Simulation summary

orthorhombic CrAsS in Pca2_1; DFT (r2SCAN); E_above_hull: 55 meV per atom; E_coh per atom: 3.72 eV per atom; density: 5.02 g cm⁻³
monoclinic Co5(TeO3)4Cl2 in C2/c; r2SCAN+U+rVV10; E_above_hull: 4 meV per atom; density: 5.20 g cm⁻³; ΔH_f (incl. SOC): -1.208 eV per atom
tetragonal Rb2TlZnCl5 in I4/mcm; r2SCAN+rVV10; E_above_hull: 20 meV per atom; E_coh per atom: 3.16 eV per atom; density: 3.97 g cm⁻³; ΔH_f (incl. SOC): -1.780 eV per atom
Cd2OTe in I-42d; DFT (r2SCAN); E_above_hull: 125 meV per atom; E_coh per atom: 2.60 eV per atom; density: 6.43 g cm⁻³; ΔH_f (incl. SOC): -0.783 eV per atom
PbCdZnCl6 in P-31c; r2SCAN+rVV10; E_above_hull: 38 meV per atom; E_coh per atom: 2.96 eV per atom; density: 4.34 g cm⁻³; ΔH_f (incl. SOC): -1.365 eV per atom
monoclinic BaLaBi2Se6 in P2_1/c; r2SCAN+rVV10; E_above_hull: 0.0 meV per atom; E_coh per atom: 4.12 eV per atom; density: 6.77 g cm⁻³; ΔH_f (incl. SOC): -1.297 eV per atom
orthorhombic Ag2AlF5 in Cmcm; DFT (r2SCAN); E_above_hull: 46 meV per atom; E_coh per atom: 4.21 eV per atom; density: 4.92 g cm⁻³
YInGa2Cl6 in R3; r2SCAN+rVV10; E_above_hull: 132 meV per atom; E_coh per atom: 3.64 eV per atom; density: 3.24 g cm⁻³